First-principles data

formula, symmetry, system, method, remark, result
In4AlSb3P2, Cm, -, r2SCAN, -, min. optical phonon freq. at Γ (imag. as negative) 40.53 1/cm
tetragonal Y₂SiCrO₈, I4̄, -, r2SCAN, -, calculated lowest direct band-gap energy E_dir 0.977 eV
cubic gallium phosphide, -, gallium vacancy next to cadmium substituting for gallium, r2SCAN, Cd_Ga–v_Ga can rearrange into a lower defect; v_Ga can rearrange into a lower defect, binding energy of the complex for Cd_Ga⁻¹ + V_Ga⁻¹ -> (Cd_Ga-V_Ga)⁻² (positive means attraction) 0.04 eV; binding energy of the complex for Cd_Ga⁻¹ + V_Ga⁻² -> (Cd_Ga-V_Ga)⁻³ (positive means attraction) -0.33 eV; binding energy of the complex for Cd_Ga⁻¹ + V_Ga⁻³ -> (Cd_Ga-V_Ga)⁻⁴ (positive means attraction) -0.90 eV
monoclinic FeRbS₂, C2/c, temperature: 600 K, r²SCAN+rVV10, -, 100 × F_cubic/F_harmonic at classical thermal displacements 30; Γ_4ph as a percentage of Γ_total for heat-carrying phonons 21; percentage of lattice thermal conductivity from wave-like tunnelling 14
trigonal SnCuAg₂, P3m1, -, r2SCAN, -, calculated electronic band gap 0.00 eV
trigonal NbTaSrBa₃O₉, P3m1, -, OFR2, -, heat of formation -3.07 eV atom⁻¹
TlU(AsO4)2, P-3m1, -, HSE06, -, magnitude of the largest U magnetic moment within atomic spheres 0.88 μ_B
CsLaCo2Ni2As4, P-4m2, -, r2SCAN, -, average surface energy γ_avg of the Wulff particle 0.56 J/m^2; surface area fraction of the dominant form on the equilibrium crystal shape 43 %; equilibrium crystal shape (ECS) flatness 2.2; elongation of the equilibrium morphology 1; sphericity (Wulff construction) 0.83; formation energy of a 5 nm nanoparticle -0.509 eV atom⁻¹
trigonal Ge₃Te₂Se, P3m1, -, r²SCAN+rVV10, -, heat of formation -0.08 eV atom⁻¹
monoclinic PdNi₃Si₄, P2₁/m, -, r2SCAN, -, average imaginary part of the interband relative permittivity (800–2500 nm) 17
Mg2Co5InB2, P4/mbm, -, r2SCAN, -, heat of formation -0.08 eV atom⁻¹
monoclinic Al₂SrAs₂, P2/m, -, r2SCAN, -, conduction-band effective mass 0.33 mₑ
cubic double perovskite barium holmium tantalate, -, -, r2SCAN, -, G 91.9 GPa; elastic modulus 230 GPa; Poisson's ratio 0.25; density ρ 7.92 g/cm³; inverse volume compressibility 156 GPa; elastic anisotropy index Aᵁ 0.24
hexagonal Ga₃RuY₃Ge₂, P6̄2m, -, r2SCAN, -, elastic constant C11 146 GPa; elastic constant C12 46.0 GPa; elastic constant C13 68.8 GPa; elastic constant C33 196 GPa; elastic constant C44 82.7 GPa
orthorhombic Ag₃Sr₄Li, Pmm2, -, r2SCAN, -, number of electrons in occupied 4d states per Ag atom 9.9; centre of gravity of the occupied Ag 4d states with respect to the Fermi energy -4.97 eV
rhombohedral SnMgY₂O₆, R3, -, r2SCAN, -, elastic constant C11 274 GPa; elastic constant C12 131 GPa; elastic constant C13 72.7 GPa; elastic constant C33 158 GPa; elastic constant C44 70.4 GPa; elastic constant C14 6.5 GPa
Co6ZnGaSn4, P6/mmm, on the lattice of Co6ZnGaGe4, AM05, -, net magnetization 0.06 μB/atom
Sc3SiN, P4/mbm, -, r2SCAN, -, net magnetization 0.15 μB/atom
rhombohedral MoCrF₆, R3̄, "(011̄2)-oriented surface, top layer F, then 2 F", r²SCAN+U, -, energy of filled surface states above the top of the valence band 1.01 eV; lowest empty surface level below the bottom of the conduction band 0.91 eV; isotropic part of the surface stress tensor (positive for tension) 0.0 N/m
hexagonal Sn₃Au₂, P6₃/mmc, "neutral tin vacancy (4-fold site), 40-atom host supercell", r2SCAN, -, density of states N(E) averaged over approximately EF ± 0.4 eV 0.392 states/eV per atom
tetragonal Cu₃CoCd₂Mg₂, P4mm, superlattice with 1/1 periodicity, PBEsol+DMFT, -, max. long-lived d moment (PM state) 0.739 μ_B; largest unscreened (instantaneous) d-shell local moment 1.443 μ_B; quasiparticle mass enhancement factor m*/mb 1.884
orthorhombic MoNb₂Ta, Immm, -, PBEsol, -, isotropic Poisson ratio (VRH) 0.375; aggregate compressional wave velocity VP 5.040 km s⁻¹; transverse wave speed cT in a polycrystalline solid 2.251 km s⁻¹; Debye temperature derived from elastic moduli 294.6 K
La5ZnSn3, P63/mcm, -, r2SCAN, -, number of electrons in occupied 5s states per Sn atom 1.4; centre of gravity of the occupied Sn 5s states with respect to the Fermi energy -6.84 eV; number of electrons in occupied 5p states per Sn atom 3.0; centre of gravity of the occupied Sn 5p states with respect to the Fermi energy -1.50 eV
C13H10Cl2N2PtS, P-1, -, r²SCAN+rVV10, -, hole mass mh at 18 degrees from [11̄0] 3.3 mₑ; valence-band hole effective mass at an angle of 8° to c 16 mₑ